DFT results

DFT (r2SCAN) gives BaGeO2(SO4) [P-1] a cell volume of 1059 Å³ and a number of formula units Z of 8.
DFT (r2SCAN) predicts that Hf5Fe4Al [P4/mmm] (remark: doubtful) has a cell volume (Z = 1) of 161.9 Å³.
DFT (PBEsol) predicts that InGa2Sn [Fm-3m] has a cell volume of 355.1 Å³, a number of formula units Z of 4 and a volume per atom of 22.19 Å³.
HISS predicts that Au2CdSnS3Se [Cm] has a cell volume of 403.5 Å³ and a number of atoms in the cell of 16.
DFT (r2SCAN) gives CsLiTeCl6 [P312] a cell volume of 298.0 Å³, a number of atoms in the cell of 9 and a volume per atom of 33.11 Å³.
SevenNet-l3i5 (machine-learned potential) gives MgZnO2 [P4/mmm] a cell volume of 39.78 Å³ and a number of formula units Z of 1.
DFT (r2SCAN) gives Hf3V8Al [R3m] a cell volume (hexagonal axes, Z = 3) of 583.9 Å³.
PBE+D3(BJ) gives Zr2TiMoSe8 [P2/m] a cell volume of 261.2 Å³, a number of formula units Z of 1 and a volume per atom of 21.76 Å³.
PET-OMat-S (machine-learned potential) predicts that Au3Ga2B [Pmm2] has a cell volume (6 atoms) of 102.4 Å³.
DFT (r2SCAN) gives beta-quartz GeO2 [P6222] a cell volume (Z = 3) of 147.0 Å³.
hybrid DFT (HSE06) gives Lu3Bi2SbO6 [C2/m] a cell volume (Z = 2) of 416.9 Å³.
DFT (r2SCAN) gives NbBe2 [P63/mmc] a cell volume of 138.8 Å³ and a number of formula units Z of 4.
DFT (PBEsol) gives FeMn2Pt [Pmmm] (remark: not the ground state; doubtful) a cell volume of 46.66 Å³ and a number of atoms in the cell of 4.
DFT (PBE) gives Hf3Zr2C5 [C2/m] a cell volume of 255.0 Å³, a number of formula units Z of 2 and a volume per atom of 12.75 Å³.
DFT (PBEsol) gives BaLaZnNbO6 [P1] a cell volume (10 atoms) of 130.4 Å³.
r2SCAN+rVV10 gives CsNdS2 [R-3m] a cell volume (hexagonal axes) of 370.3 Å³, a number of formula units Z of 3 and a volume per atom of 30.86 Å³.
HISS predicts that AgCuZnSiTe4 [I-4] has a cell volume of 451.3 Å³ and a number of formula units Z of 2.
MACE-MPA-0 (machine-learned potential) predicts that TaNbAs4 [Cm] has a cell volume of 217.7 Å³ and a number of formula units Z of 2.
B1WC gives Ag2HgGeS2Se2 [Fmm2] a cell volume of 766.7 Å³ and a number of atoms in the cell of 32.
DFT (PBE) gives Y2NAs [P3m1] a cell volume of 99.59 Å³, a number of formula units Z of 1 and a volume per atom of 24.90 Å³.
DFT (r2SCAN) predicts that ZrOSe [P4/nmm] has a cell volume (6 atoms) of 90.16 Å³ and a volume per atom of 15.03 Å³.
DFT (r2SCAN) gives Au6AlSi [Pmc21] a cell volume (16 atoms) of 287.5 Å³.
DFT (r2SCAN) gives Mn3IrH [R-3m] a cell volume (hexagonal axes, Z = 9) of 518.4 Å³.
hybrid DFT (HSE06) gives UCu2 [Cmcm] (remark: doubtful) a cell volume of 218.9 Å³ and a number of formula units Z of 4.